{"compound": "Ti₂Pd", "system": "(101)-oriented slab, ≈12 Å thick, Ti → Mg substitution at the outermost Ti sites", "method": "WC", "mean density of states in a window of roughly ±0.2 eV centred on E_F [states/eV per atom]": 0.878}
{"compound": "Au₈Ag₃(100)", "space_group": "C2/m", "system": "4.4 Å thick layer", "method": "HSE", "mean density of states in a window of roughly ±0.2 eV centred on E_F [states/eV per atom]": 0.230}
{"compound": "K2WCl4I2", "space_group": "I4/mmm", "method": "r²SCAN", "mean density of states in a window of roughly ±0.2 eV centred on E_F [states/eV per atom]": 1.072}
{"compound": "Mn₃SnGe₂", "space_group": "P6/mmm", "method": "optB86b-vdW", "mean density of states in a window of roughly ±0.2 eV centred on E_F [states/eV per atom]": 0.493, "spin polarization ratio near the Fermi energy [%]": -18.80, "largest on-site spin moment [μB]": 2.000}
{"compound": "MnPd₁₀(100)", "space_group": "C2/m", "system": "13.4 Å thick layer", "method": "r²SCAN", "mean density of states in a window of roughly ±0.2 eV centred on E_F [states/eV per atom]": 1.049, "spin polarization ratio near the Fermi energy [%]": -35.79, "largest on-site spin moment [μB]": 4.241}
{"compound": "Cu₃Zn", "space_group": "I4/mmm", "method": "GGA-PBEsol", "mean density of states in a window of roughly ±0.2 eV centred on E_F [states/eV per atom]": 0.288, "mean magnitude of the group velocity on the Fermi surface [10⁵ m/s]": 11.31, "direction-averaged Drude plasma frequency [eV]": 9.319, "basal-plane Drude plasma energy ħω_p [eV]": 9.204, "intraband plasma frequency ω_p (E ∥ c) [eV]": 9.544, "directionally averaged resistivity–mean free path product [10⁻¹⁶ Ω m²]": 6.563}
{"compound": "FePd₂Ni", "space_group": "P2/m", "method": "LDA", "mean density of states in a window of roughly ±0.2 eV centred on E_F [states/eV per atom]": 1.035, "mean magnitude of the group velocity on the Fermi surface [10⁵ m/s]": 2.884, "spin polarization ratio near the Fermi energy [%]": -69.17, "largest on-site spin moment [μB]": 2.961}
{"compound": "TaHfSi2P2", "space_group": "P4mm", "system": "on the lattice of TaNbSi2P2", "method": "BEEF-vdW", "mean density of states in a window of roughly ±0.2 eV centred on E_F [states/eV per atom]": 0.205}
{"compound": "PtAu₂In", "space_group": "I4̄m2", "method": "WC", "mean density of states in a window of roughly ±0.2 eV centred on E_F [states/eV per atom]": 0.330, "mean magnitude of the group velocity on the Fermi surface [10⁵ m/s]": 8.876}
{"compound": "MgTiAu₂Si₂", "space_group": "P6̄m2", "system": "cell parameters taken from MgScAu₂Si₂", "method": "r²SCAN+D3(BJ)-ATM", "mean density of states in a window of roughly ±0.2 eV centred on E_F [states/eV per atom]": 0.292, "spin polarization ratio near the Fermi energy [%]": 42.48, "largest on-site spin moment [μB]": 0.373}
{"compound": "BaCuAs", "space_group": "P6̄m2", "system": "cell parameters taken from BaCuP", "method": "r²SCAN", "mean density of states in a window of roughly ±0.2 eV centred on E_F [states/eV per atom]": 0.281, "mean magnitude of the group velocity on the Fermi surface [10⁵ m/s]": 1.721}
{"compound": "Pb₂GeSn", "space_group": "P3m1", "method": "r²SCAN", "mean density of states in a window of roughly ±0.2 eV centred on E_F [states/eV per atom]": 0.160}
{"compound": "CaAu₂Si₂", "system": "(100)-oriented slab, ≈11 Å thick, Au → Ni substitution at the outermost Au sites", "method": "GGA-PBEsol", "mean density of states in a window of roughly ±0.2 eV centred on E_F [states/eV per atom]": 0.504}
{"compound": "HfMoC", "space_group": "Fmmm", "method": "rev-vdW-DF2", "mean density of states in a window of roughly ±0.2 eV centred on E_F [states/eV per atom]": 0.523}
{"compound": "In₄NAs₃", "space_group": "Pmm2", "method": "LDA", "mean density of states in a window of roughly ±0.2 eV centred on E_F [states/eV per atom]": 0.046}
{"compound": "rock-salt HfN", "space_group": "Fm-3m", "method": "LAK", "mean density of states in a window of roughly ±0.2 eV centred on E_F [states/eV per atom]": 0.301, "mean magnitude of the group velocity on the Fermi surface [10⁵ m/s]": 10.91}